cesium potassium protactinium sulfide (Cs$_2$KPa$_3$S$_8$) (Cm, #8) was studied in r2SCAN+rVV10, where its E_above_hull equals 115 meV per atom, its atomization energy per atom equals 5.14 eV atom⁻¹, its N(E$_F$) equals 0.32 per eV per atom, its bare electronic specific heat coefficient γ equals 10.5 mJ/(mol K²), its theoretical density equals 4.36 g/cc and its formation enthalpy with spin-orbit coupling equals -1.746 eV atom⁻¹.
Co2Si3 (P-3m1) was studied in DFT (r2SCAN), where its E_above_hull equals 60 meV per atom, its atomization energy per atom equals 5.06 eV atom⁻¹, its N(E$_F$) equals 0.32 per eV per atom, its bare electronic specific heat coefficient γ equals 3.75 mJ/(mol K²) and its theoretical density equals 5.81 g/cc.
Within DFT (r2SCAN), lanthanum gallium germanide (La$_2$Ga$_3$Ge$_4$) (Cmce, #64) is found to have an E_above_hull of 86 meV per atom, an atomization energy per atom of 4.04 eV atom⁻¹, a N(E$_F$) of 0.25 per eV per atom, a bare electronic specific heat coefficient γ of 5.31 mJ/(mol K²) and a theoretical density of 6.76 g/cc.
Within DFT (r2SCAN), YCoSb (Pnma) is found to have an E_above_hull of 235 meV per atom, an atomization energy per atom of 4.50 eV atom⁻¹, a N(E$_F$) of 0.10 per eV per atom, a bare electronic specific heat coefficient γ of 0.72 mJ/(mol K²), a theoretical density of 7.38 g/cc and a formation enthalpy with spin-orbit coupling of -0.697 eV atom⁻¹.
the Ta-Co-Au compound Ta$_2$Co$_3$Au$_2$ (R-3m, #166) was studied in DFT (r2SCAN), where its E_above_hull equals 63 meV per atom, its atomization energy per atom equals 5.33 eV atom⁻¹, its N(E$_F$) equals 0.47 per eV per atom, its bare electronic specific heat coefficient γ equals 7.84 mJ/(mol K²), its theoretical density equals 14.71 g/cc and its formation enthalpy with spin-orbit coupling equals -0.074 eV atom⁻¹.
Within DFT (r2SCAN), lanthanum iridium indium germanide (LaIr$_4$In$_2$Ge$_4$) (I-42m, #121) is found to have an E_above_hull of 0.0 meV per atom, an atomization energy per atom of 5.40 eV atom⁻¹, a N(E$_F$) of 0.26 per eV per atom, a bare electronic specific heat coefficient γ of 6.8 mJ/(mol K²), a theoretical density of 11.24 g/cc and a formation enthalpy with spin-orbit coupling of -0.587 eV atom⁻¹.
Within DFT (r2SCAN), calcium vanadium boride (CaV$_2$B$_6$) (Immm, #71) is found to have an E_above_hull of 52 meV per atom, an atomization energy per atom of 6.02 eV atom⁻¹, a N(E$_F$) of 0.32 per eV per atom, a bare electronic specific heat coefficient γ of 6.84 mJ/(mol K²) and a theoretical density of 3.95 g/cc.
the Pt-Au-Bi compound PtAu$_3$Bi$_6$ (P2$_1$/c, #14) was studied in r2SCAN+rVV10, where its E_above_hull equals 59 meV per atom, its atomization energy per atom equals 3.31 eV atom⁻¹, its N(E$_F$) equals 0.41 per eV per atom, its bare electronic specific heat coefficient γ equals 9.6 mJ/(mol K²), its theoretical density equals 13.02 g/cc and its formation enthalpy with spin-orbit coupling equals 0.040 eV atom⁻¹.